Simulation summary

AgHgZnInSeS3 in P1, no. 1; QSGW with the vertex; QP energy gap at the vertex-corrected QSGW level 1.63 eV; minimum direct band gap from QSGW with vertex corrections 1.63 eV
silver zinc indium telluride AgZnInTe3 in Cm, no. 8; QSGW with the vertex; QP energy gap at the vertex-corrected QSGW level 1.27 eV; minimum direct band gap from QSGW with vertex corrections 1.27 eV